compound & symmetry & theory & cell volume [Å³] & number of formula units Z \\
\hline
Ti$_4$N$_4$SO & No. 8 & SevenNet-0 (machine-learned potential) & 344.2 & 2 \\